{"compound": "Hg0.25Mn0.75Se", "space_group": "F-43m, No. 216", "system": "random mixed crystal", "method": "r2SCAN+rVV10", "mixing enthalpy ΔH_mix [meV/atom]": 7.7, "interaction parameter Ω [eV per shared site]": 0.082, "density [g/cm³]": 5.52, "volume in excess of the Vegard's law prediction [%]": 0.0}
{"compound": "HfSe1.875S1.125", "space_group": "P2_1/m, No. 11", "system": "random mixed crystal", "method": "r2SCAN+rVV10", "mixing enthalpy ΔH_mix [meV/atom]": 9.3, "interaction parameter Ω [eV per shared site]": 0.053, "density [g/cm³]": 6.67, "volume in excess of the Vegard's law prediction [%]": 0.8}
{"compound": "Y0.75Mg0.25B2", "space_group": "P6/mmm, No. 191", "system": "random mixed crystal", "method": "r2SCAN", "mixing enthalpy ΔH_mix [meV/atom]": 22.2, "interaction parameter Ω [eV per shared site]": 0.355, "density [g/cm³]": 4.51, "volume in excess of the Vegard's law prediction [%]": 1.2}
{"compound": "Ge0.75Rh0.25Se", "space_group": "Pnma, No. 62", "system": "random mixed crystal", "method": "r2SCAN+rVV10", "remark": "The cell didn't keep the structure that is given, since its atoms moved up to 2.2 Å from their sites, so its values are those of a distorted form", "mixing enthalpy ΔH_mix [meV/atom]": 28.9, "interaction parameter Ω [eV per shared site]": 0.309, "net spin moment m_s [μB per atom]": 0.00, "density [g/cm³]": 6.21, "volume in excess of the Vegard's law prediction [%]": -3.7}
{"compound": "Cr0.5Ta0.5B2", "space_group": "P6/mmm, No. 191", "system": "random mixed crystal", "method": "r2SCAN", "mixing enthalpy ΔH_mix [meV/atom]": -0.8, "interaction parameter Ω [eV per shared site]": -0.010, "density [g/cm³]": 8.86, "volume in excess of the Vegard's law prediction [%]": 2.1}
{"compound": "Pd0.492Au0.508", "space_group": "Fm-3m", "system": "random alloy", "method": "r2SCAN", "mixing enthalpy ΔH_mix [meV/atom]": -79.3, "interaction parameter Ω [eV per shared site]": -0.317, "net spin moment m_s [μB per atom]": 0.00, "density [g/cm³]": 15.61, "volume in excess of the Vegard's law prediction [%]": -0.2}
{"compound": "YTi0.75Fe0.25O3", "space_group": "Pnma, No. 62", "system": "random mixed crystal", "method": "r2SCAN+U", "mixing enthalpy ΔH_mix [meV/atom]": -32.5, "interaction parameter Ω [eV per shared site]": -0.868, "net spin moment m_s [μB per atom]": 0.00, "density [g/cm³]": 5.35, "volume in excess of the Vegard's law prediction [%]": 0.5}
{"compound": "NiW0.125Mo0.875O4", "space_group": "P2/c, No. 13", "system": "random mixed crystal", "method": "r2SCAN+U", "mixing enthalpy ΔH_mix [meV/atom]": -0.1, "interaction parameter Ω [eV per shared site]": -0.006, "net spin moment m_s [μB per atom]": 0.00, "density [g/cm³]": 5.98, "volume in excess of the Vegard's law prediction [%]": -0.1}
{"compound": "La0.75Sr0.25Rh2Ge2", "space_group": "I4/mmm, No. 139", "system": "random mixed crystal", "method": "r2SCAN", "mixing enthalpy ΔH_mix [meV/atom]": 2.4, "interaction parameter Ω [eV per shared site]": 0.064, "density [g/cm³]": 8.45, "volume in excess of the Vegard's law prediction [%]": -0.2}
{"compound": "(Ta0.875V0.125)2O5", "space_group": "C2/c, No. 15", "system": "random mixed crystal", "method": "r2SCAN", "mixing enthalpy ΔH_mix [meV/atom]": 9.3, "interaction parameter Ω [eV per shared site]": 0.297, "density [g/cm³]": 8.25, "volume in excess of the Vegard's law prediction [%]": 0.2}
{"compound": "SnSeTe (75% Te)", "space_group": "Pnma, No. 62", "system": "random mixed crystal", "method": "r2SCAN+rVV10", "mixing enthalpy ΔH_mix [meV/atom]": 8.0, "interaction parameter Ω [eV per shared site]": 0.085, "density [g/cm³]": 6.26, "volume in excess of the Vegard's law prediction [%]": 0.6}
{"compound": "Nb2.5V2.5Se4", "space_group": "I4/m, No. 87", "system": "random mixed crystal", "method": "r2SCAN", "mixing enthalpy ΔH_mix [meV/atom]": 57.6, "interaction parameter Ω [eV per shared site]": 0.415, "density [g/cm³]": 6.74, "volume in excess of the Vegard's law prediction [%]": -1.2}
{"compound": "NbS0.75Se2.25", "space_group": "P2_1/m, No. 11", "system": "random mixed crystal", "method": "r2SCAN+rVV10", "mixing enthalpy ΔH_mix [meV/atom]": 8.3, "interaction parameter Ω [eV per shared site]": 0.059, "density [g/cm³]": 5.80, "volume in excess of the Vegard's law prediction [%]": 0.4}
{"compound": "Al0.933Ru0.067P", "space_group": "F-43m", "system": "random alloy", "method": "r2SCAN", "mixing enthalpy ΔH_mix [meV/atom]": 52.8, "interaction parameter Ω [eV per shared site]": 1.698, "net spin moment m_s [μB per atom]": 0.00, "density [g/cm³]": 2.56, "volume in excess of the Vegard's law prediction [%]": 0.3}
{"compound": "CdMgSe (75% Cd)", "space_group": "P6_3mc, No. 186", "system": "random mixed crystal", "method": "r2SCAN+rVV10", "mixing enthalpy ΔH_mix [meV/atom]": 2.0, "interaction parameter Ω [eV per shared site]": 0.022, "density [g/cm³]": 5.06, "volume in excess of the Vegard's law prediction [%]": -0.1}
{"compound": "CaV1.75Sc0.25O4", "space_group": "P21/c", "system": "random alloy", "method": "r2SCAN+U", "mixing enthalpy ΔH_mix [meV/atom]": 6.5, "interaction parameter Ω [eV per shared site]": 0.207, "density [g/cm³]": 4.52, "volume in excess of the Vegard's law prediction [%]": 0.0}
{"compound": "Hf(Se0.963O0.037)2", "space_group": "P-3m1, No. 164", "system": "random mixed crystal", "method": "r2SCAN+rVV10", "remark": "The cell didn't keep the structure that is given, since its atoms moved up to 0.9 Å from their sites, so its values are those of a distorted form", "mixing enthalpy ΔH_mix [meV/atom]": 7.5, "interaction parameter Ω [eV per shared site]": 0.314, "density [g/cm³]": 7.34, "volume in excess of the Vegard's law prediction [%]": 1.2}
{"compound": "Hg0.933V0.067Se", "space_group": "F-43m", "system": "random alloy", "method": "r2SCAN+rVV10", "mixing enthalpy ΔH_mix [meV/atom]": -0.6, "interaction parameter Ω [eV per shared site]": -0.018, "net spin moment m_s [μB per atom]": 0.09, "density [g/cm³]": 7.80, "volume in excess of the Vegard's law prediction [%]": 0.3}
{"compound": "Gd3Bi0.5Sb0.5O3", "space_group": "C2/m, No. 12", "system": "random mixed crystal", "method": "r2SCAN", "mixing enthalpy ΔH_mix [meV/atom]": 0.3, "interaction parameter Ω [eV per shared site]": 0.009, "net spin moment m_s [μB per atom]": 0.00, "density [g/cm³]": 8.35, "volume in excess of the Vegard's law prediction [%]": 0.0}
{"compound": "Nb0.5Ta0.5As", "space_group": "I41md", "system": "random alloy", "method": "r2SCAN", "mixing enthalpy ΔH_mix [meV/atom]": -1.5, "interaction parameter Ω [eV per shared site]": -0.012, "density [g/cm³]": 10.07, "volume in excess of the Vegard's law prediction [%]": 0.0}
{"compound": "Ga0.733As0.267P", "space_group": "F-43m, No. 216", "system": "random mixed crystal", "method": "r2SCAN", "remark": "The cell didn't keep the structure that is given, since its atoms moved up to 0.9 Å from their sites and it was strained by 7%, so its values are those of a distorted form", "mixing enthalpy ΔH_mix [meV/atom]": 11.2, "interaction parameter Ω [eV per shared site]": 0.115, "density [g/cm³]": 4.03, "volume in excess of the Vegard's law prediction [%]": -0.9}
{"compound": "Sn0.489Ca0.511Te", "space_group": "Fm-3m, No. 225", "system": "random mixed crystal", "method": "r2SCAN+rVV10", "mixing enthalpy ΔH_mix [meV/atom]": 30.7, "interaction parameter Ω [eV per shared site]": 0.246, "density [g/cm³]": 5.31, "volume in excess of the Vegard's law prediction [%]": 1.2}
{"compound": "Y0.75Sc0.25Ni4As2", "space_group": "P4_2/mnm, No. 136", "system": "random mixed crystal", "method": "r2SCAN", "mixing enthalpy ΔH_mix [meV/atom]": 0.6, "interaction parameter Ω [eV per shared site]": 0.024, "density [g/cm³]": 8.01, "volume in excess of the Vegard's law prediction [%]": 0.0}
{"compound": "(Al0.75Y0.25)2O3", "space_group": "R-3c, No. 167", "system": "random mixed crystal", "method": "r2SCAN", "remark": "The cell didn't keep the structure that is given, since its atoms moved up to 1.3 Å from their sites, so its values are those of a distorted form", "mixing enthalpy ΔH_mix [meV/atom]": 136.0, "interaction parameter Ω [eV per shared site]": 1.813, "density [g/cm³]": 4.39, "volume in excess of the Vegard's law prediction [%]": 2.8}
{"compound": "Ba0.619Pb0.381TiO3", "space_group": "P4mm, No. 99", "system": "random mixed crystal", "method": "r2SCAN", "mixing enthalpy ΔH_mix [meV/atom]": 3.5, "interaction parameter Ω [eV per shared site]": 0.075, "density [g/cm³]": 6.65, "volume in excess of the Vegard's law prediction [%]": -1.0}
{"compound": "MgGe0.375Si0.625As2", "space_group": "I-42d", "system": "random alloy", "method": "r2SCAN", "mixing enthalpy ΔH_mix [meV/atom]": 0.5, "interaction parameter Ω [eV per shared site]": 0.009, "density [g/cm³]": 3.81, "volume in excess of the Vegard's law prediction [%]": 0.0}
{"compound": "Sc2.25Zr0.75Fe2Si3", "space_group": "Cmcm, No. 63", "system": "random mixed crystal", "method": "r2SCAN", "mixing enthalpy ΔH_mix [meV/atom]": 13.7, "interaction parameter Ω [eV per shared site]": 0.194, "net spin moment m_s [μB per atom]": 0.00, "density [g/cm³]": 4.75, "volume in excess of the Vegard's law prediction [%]": -0.2}
{"compound": "Mo3Se2Te2", "space_group": "R-3, No. 148", "system": "random mixed crystal", "method": "r2SCAN", "mixing enthalpy ΔH_mix [meV/atom]": 10.6, "interaction parameter Ω [eV per shared site]": 0.074, "density [g/cm³]": 6.83, "volume in excess of the Vegard's law prediction [%]": 0.4}
{"compound": "Ba4GeAs3P", "space_group": "P-43n", "system": "random alloy", "method": "r2SCAN+rVV10", "mixing enthalpy ΔH_mix [meV/atom]": 1.6, "interaction parameter Ω [eV per shared site]": 0.019, "density [g/cm³]": 4.93, "volume in excess of the Vegard's law prediction [%]": 0.0}
{"compound": "Mn0.5Co0.5B", "space_group": "Pnma, No. 62", "system": "random mixed crystal", "method": "r2SCAN", "mixing enthalpy ΔH_mix [meV/atom]": 49.9, "interaction parameter Ω [eV per shared site]": 0.399, "net spin moment m_s [μB per atom]": 0.58, "density [g/cm³]": 7.04, "volume in excess of the Vegard's law prediction [%]": 0.7}
{"compound": "HgSe0.5Te0.5", "space_group": "P3221", "system": "random alloy", "method": "r2SCAN+rVV10", "mixing enthalpy ΔH_mix [meV/atom]": 10.3, "interaction parameter Ω [eV per shared site]": 0.082, "density [g/cm³]": 8.81, "volume in excess of the Vegard's law prediction [%]": 0.8}
{"compound": "(Ba0.25Sr0.75)2Nb5O9", "space_group": "P4/mmm, No. 123", "system": "random mixed crystal", "method": "r2SCAN", "mixing enthalpy ΔH_mix [meV/atom]": 0.6, "interaction parameter Ω [eV per shared site]": 0.024, "density [g/cm³]": 6.42, "volume in excess of the Vegard's law prediction [%]": 0.0}